Computed values

Crystal; Symmetry; System; Functional; Result
YNi5B2; Immm; -; r²SCAN; "elastic constant C11 275 GPa; elastic constant C12 157 GPa; elastic constant C13 151 GPa; elastic constant C22 346 GPa; elastic constant C23 117 GPa; elastic constant C33 292 GPa"
monoclinic CrAgBaSe₃; #11; -; r²SCAN; "EFG Vzz (Ag) 2.04 ×10²¹ V/m²; EFG asymmetry parameter η at the Ag site 0.68; EFG Vzz (Ba) -3.25 ×10²¹ V/m²; EFG asymmetry parameter η at the Ba site 0.40; abs(CQ) for Ba 18.5 MHz; position of the highest-frequency peak in the barium NQR spectrum 9.51 MHz"
monoclinic TcHg₂AgF₆; #10; -; r²SCAN; "magnetisation μ0M 0.18 T; spin polarisation at the Fermi level 66 %"
Sc3SbS; C2/c; (33-1) surface; r²SCAN; specific surface energy 0.88 J m-2